Simulation summary

With r2SCAN meta-GGA, we obtain for LiYbAlCl₆ in P3̄1c a field gradient Vzz (Al) of -0.009 ×10²¹ V/m², a field gradient's asymmetry (Al) of 0.00, a quadrupole coupling size (Al) of 0.032 MHz, a highest NQR line (Al) of 0.010 MHz, a field gradient Vzz (Cl) of 11.0 ×10²¹ V/m² and a field gradient's asymmetry (Cl) of 0.55.